Simulation summary

Sr3WN4 in Pmn21, No. 31, V_W center by r2SCAN with HSE06 band edges -> unpaired-spin count for q = -3 1
chalcopyrite CdGeAs2 in I-42d, Ge on Cd's site by r2SCAN+rVV10 with HSE06 band edges (remark: further charges may be stable) -> unpaired-spin count for q = +2 0.00, unpaired-spin count for q = +1 1
rhombohedral perovskite LaAlO3, Al_i center by r2SCAN with HSE06 band edges (remark: further charges may be stable) -> unpaired-spin count for q = +3 0.00, unpaired-spin count for q = +2 1
Li4TaNb3O12 in R3, No. 146, V_O center, site 9b at 0.01 0.38 0.47 by r2SCAN with HSE06 band edges (remark: further charges may be stable) -> unpaired-spin count for q = +2 0.00, unpaired-spin count for q = +1 1, unpaired-spin count for q = 0 0.00
Sr(NO3)2 in Pa-3, No. 205, V_Sr center by r2SCAN with HSE06 band edges -> unpaired-spin count for q = +1 1, unpaired-spin count for q = 0 0.00, unpaired-spin count for q = -1 1, unpaired-spin count for q = -2 0.00
Hf3SiO8 in I-42m, No. 121, N_O center, site 8i at 0.2 0.2 0.42 by r2SCAN with HSE06 band edges -> unpaired-spin count for q = +3 0.00, unpaired-spin count for q = +2 1, unpaired-spin count for q = +1 0.00, unpaired-spin count for q = 0 1, unpaired-spin count for q = -1 0.00
stannite Cu2HgSiTe4 in I-42m, P on Si's site by r2SCAN+rVV10 with HSE06 band edges -> unpaired-spin count for q = +1 0.00, unpaired-spin count for q = 0 1
BaGa2Si2O8 in C2/c, Mg on Ga's site, site 8f at 0.13 0.43 0.89 by r2SCAN with HSE06 band edges (remark: further charges may be stable) -> unpaired-spin count for q = 0 1, unpaired-spin count for q = -1 0.00